With DFT-r2SCAN, we obtain for Ti5Sn3P [P63/mcm] an average Bader charge of Ti of 1.15 e, an average Bader charge of Sn of -1.41 e and an average Bader charge of P of -1.52 e.
Calculations on YCu2Zn5 [Immm] with DFT-r2SCAN yield an average Bader charge of Y of 1.71 e, an average Bader charge of Cu of -0.63 e and an average Bader charge of Zn of -0.09 e.
With DFT-r2SCAN, we obtain for Sc2Fe2Ge2C [C2/m] an average Bader charge of Sc of 1.63 e, an average Bader charge of Fe of 0.23 e, an average Bader charge of Ge of -1.01 e and an average Bader charge of C of -1.70 e.
Calculations on Ra2SrPaO6 [C2/m] with DFT-r2SCAN yield an average Bader charge of Ra of 1.62 e, an average Bader charge of Sr of 1.59 e, an average Bader charge of Pa of 2.88 e and an average Bader charge of O of -1.29 e.
With DFT-r2SCAN, we obtain for BaPt2In3 [C2/m] an average Bader charge of Ba of 1.29 e, an average Bader charge of Pt of -1.28 e and an average Bader charge of In of 0.42 e.
With r2SCAN+rVV10, we obtain for AgRh2F12 [P-1] an average Bader charge of Ag of 1.30 e, an average Bader charge of Rh of 2.28 e and an average Bader charge of F of -0.49 e.
With DFT-r2SCAN, we obtain for Sr3MgGa3 [Cmcm] an average Bader charge of Sr of 1.28 e, an average Bader charge of Mg of 0.99 e and an average Bader charge of Ga of -1.61 e.
Calculations on Pd8SiSb2 [C2/m] with DFT-r2SCAN yield an average Bader charge of Pd of -0.27 e, an average Bader charge of Si of 0.97 e and an average Bader charge of Sb of 0.59 e.
With DFT-r2SCAN, we obtain for Ir5Sn7 [I4mm] an average Bader charge of Ir of -1.08 e and an average Bader charge of Sn of 0.77 e.
Calculations on ScHf [Pmmn] with DFT-r2SCAN yield an average Bader charge of Sc of 1.07 e and an average Bader charge of Hf of -1.07 e.
Calculations on Tl2Cu(SeO3)2 [C2/m] with r2SCAN+U+rVV10 yield an average Bader charge of Tl of 0.77 e, an average Bader charge of Cu of 1.22 e, an average Bader charge of Se of 2.02 e and an average Bader charge of O of -1.13 e.
Calculations on ScHf2Al3 [Imma] with DFT-r2SCAN yield an average Bader charge of Sc of 1.25 e, an average Bader charge of Hf of 0.60 e and an average Bader charge of Al of -0.82 e.
With DFT-r2SCAN, we obtain for Ga2Se2S [Cc] an average Bader charge of Ga of 1.15 e, an average Bader charge of Se of -0.72 e and an average Bader charge of S of -0.86 e.
With DFT-r2SCAN, we obtain for Co3C [Pnma] an average Bader charge of Co of 0.35 e and an average Bader charge of C of -1.04 e.
With DFT-r2SCAN, we obtain for LaFeSn [P4/nmm] an average Bader charge of La of 1.32 e, an average Bader charge of Fe of -0.14 e and an average Bader charge of Sn of -1.18 e.
With DFT-r2SCAN, we obtain for Tl2TcF7 [C2/c] an average Bader charge of Tl of 0.92 e, an average Bader charge of Tc of 2.67 e and an average Bader charge of F of -0.65 e.
Calculations on ThSe [Fm-3m] with r2SCAN+rVV10 yield an average Bader charge of Th of 1.68 e and an average Bader charge of Se of -1.68 e.
Calculations on K2ReCl4F2 [I4/mmm] with r2SCAN+rVV10 yield an average Bader charge of K of 0.88 e, an average Bader charge of Re of 2.06 e, an average Bader charge of Cl of -0.60 e and an average Bader charge of F of -0.70 e.
Calculations on Tl2GeAs2Te6 [P-3] with r2SCAN+rVV10 yield an average Bader charge of Tl of 0.47 e, an average Bader charge of Ge of 0.53 e, an average Bader charge of As of 0.03 e and an average Bader charge of Te of -0.26 e.
Calculations on La2Ge2Si [C2/m] with DFT-r2SCAN yield an average Bader charge of La of 1.39 e, an average Bader charge of Ge of -1.09 e and an average Bader charge of Si of -0.61 e.
Calculations on YNbRh2Sb2 [Pmn21] with DFT-r2SCAN yield an average Bader charge of Y of 1.67 e, an average Bader charge of Nb of 1.37 e, an average Bader charge of Rh of -1.17 e and an average Bader charge of Sb of -0.35 e.
With DFT-r2SCAN, we obtain for Sr2Ni2Sn2N [C2/m] an average Bader charge of Sr of 1.40 e, an average Bader charge of Ni of -0.34 e, an average Bader charge of Sn of -0.36 e and an average Bader charge of N of -1.40 e.
Calculations on CuCdSnO4 [Imma] with r2SCAN+U yield an average Bader charge of Cu of 1.21 e, an average Bader charge of Cd of 1.28 e, an average Bader charge of Sn of 2.53 e and an average Bader charge of O of -1.26 e.
With DFT-r2SCAN, we obtain for Ba2CaWO6 [R-3] an average Bader charge of Ba of 1.60 e, an average Bader charge of Ca of 1.57 e, an average Bader charge of W of 3.13 e and an average Bader charge of O of -1.32 e.
With r2SCAN+rVV10, we obtain for AgNbS3 [P-1] an average Bader charge of Ag of 0.46 e, an average Bader charge of Nb of 1.93 e and an average Bader charge of S of -0.80 e.
Calculations on CsAuSe4 [Cmcm] with r2SCAN+rVV10 yield an average Bader charge of Cs of 0.81 e, an average Bader charge of Au of 0.15 e and an average Bader charge of Se of -0.24 e.
Calculations on La4Ni2Ru [I-42d] with DFT-r2SCAN yield an average Bader charge of La of 1.09 e, an average Bader charge of Ni of -1.33 e and an average Bader charge of Ru of -1.72 e.
With r2SCAN+rVV10, we obtain for C14H8Se2 [P21/c] an average Bader charge of C of -0.09 e, an average Bader charge of H of 0.05 e and an average Bader charge of Se of 0.42 e.
With DFT-r2SCAN, we obtain for MnPd3Zn2 [P4/mmm] an average Bader charge of Mn of 0.81 e, an average Bader charge of Pd of -0.58 e and an average Bader charge of Zn of 0.46 e.
With DFT-r2SCAN, we obtain for ScZr14Nb [Amm2] an average Bader charge of Sc of 1.21 e, an average Bader charge of Zr of 0.04 e and an average Bader charge of Nb of -1.80 e.
With DFT-r2SCAN, we obtain for CoPtGe2 [P21/m] an average Bader charge of Co of -0.05 e, an average Bader charge of Pt of -0.74 e and an average Bader charge of Ge of 0.39 e.
Calculations on Ca2Ni4SnSb3 [P-4m2] with DFT-r2SCAN yield an average Bader charge of Ca of 1.42 e, an average Bader charge of Ni of -0.43 e, an average Bader charge of Sn of 0.07 e and an average Bader charge of Sb of -0.40 e.